Compound  Space group  Theory  Result
Br4 Li1 Mn1  P2/m  r2SCAN+U+rVV10  mean Bader basin volume (Li) 3.6 Å³; mean Bader basin volume (Mn) 10.8 Å³; mean Bader basin volume (Br) 34.0 Å³
Cu3 Ir1 Ni4  P2/c  DFT (r2SCAN)  mean Bader basin volume (Ni) 10.8 Å³; mean Bader basin volume (Ir) 16.5 Å³; mean Bader basin volume (Cu) 10.6 Å³
Cr1 Ni2 Pd1  P4/mmm  DFT (r2SCAN)  mean Bader basin volume (Cr) 10.1 Å³; mean Bader basin volume (Ni) 11.8 Å³; mean Bader basin volume (Pd) 15.8 Å³
Cs3Rb3CaCl8  R-3m  r2SCAN+rVV10  mean Bader basin volume (Cs) 38.6 Å³; mean Bader basin volume (Rb) 28.5 Å³; mean Bader basin volume (Ca) 13.3 Å³; mean Bader basin volume (Cl) 37.6 Å³
Al3 Ni7  C2/m  DFT (r2SCAN)  mean Bader basin volume (Ni) 13.6 Å³; mean Bader basin volume (Al) 5.2 Å³
Ir1 O6 Sr1 V1  C2  DFT (r2SCAN)  mean Bader basin volume (Sr) 17.1 Å³; mean Bader basin volume (Ir) 11.7 Å³; mean Bader basin volume (V) 6.4 Å³; mean Bader basin volume (O) 14.0 Å³
B2 Fe1 Mn2  Cmmm  DFT (r2SCAN)  mean Bader basin volume (Mn) 9.4 Å³; mean Bader basin volume (Fe) 11.4 Å³; mean Bader basin volume (B) 7.6 Å³
Dy1 Pt1 Sn1  P-62m  DFT (r2SCAN)  mean Bader basin volume (Dy) 16.3 Å³; mean Bader basin volume (Pt) 26.2 Å³; mean Bader basin volume (Sn) 21.9 Å³
C24H26N4S2  P-1  r2SCAN+rVV10  mean Bader basin volume (C) 9.3 Å³; mean Bader basin volume (H) 6.6 Å³; mean Bader basin volume (N) 15.7 Å³; mean Bader basin volume (S) 24.4 Å³
C19H18FNO  P21  r2SCAN+rVV10  mean Bader basin volume (C) 10.1 Å³; mean Bader basin volume (H) 6.4 Å³; mean Bader basin volume (O) 18.2 Å³; mean Bader basin volume (N) 13.7 Å³; mean Bader basin volume (F) 14.5 Å³
Ba2PtCuZn6  R-3m  DFT (r2SCAN)  mean Bader basin volume (Ba) 28.3 Å³; mean Bader basin volume (Pt) 26.9 Å³; mean Bader basin volume (Cu) 19.7 Å³; mean Bader basin volume (Zn) 19.2 Å³
Ag1 P2 S6 Y1  P-31c  r2SCAN+rVV10  mean Bader basin volume (Ag) 19.2 Å³; mean Bader basin volume (Y) 14.5 Å³; mean Bader basin volume (P) 10.9 Å³; mean Bader basin volume (S) 28.1 Å³
Cu1 Pd1 Y1  P-6m2  DFT (r2SCAN)  mean Bader basin volume (Y) 15.5 Å³; mean Bader basin volume (Pd) 24.1 Å³; mean Bader basin volume (Cu) 18.0 Å³
CsScP2Se2S5  C2  r2SCAN+rVV10  mean Bader basin volume (Cs) 38.2 Å³; mean Bader basin volume (Sc) 10.5 Å³; mean Bader basin volume (P) 11.5 Å³; mean Bader basin volume (Se) 34.5 Å³; mean Bader basin volume (S) 30.6 Å³
C14H8S4  Cc  r2SCAN+rVV10  mean Bader basin volume (C) 10.7 Å³; mean Bader basin volume (H) 6.6 Å³; mean Bader basin volume (S) 25.3 Å³
Ag3 Cu1 La3  Imm2  DFT (r2SCAN)  mean Bader basin volume (La) 26.4 Å³; mean Bader basin volume (Cu) 20.5 Å³; mean Bader basin volume (Ag) 28.0 Å³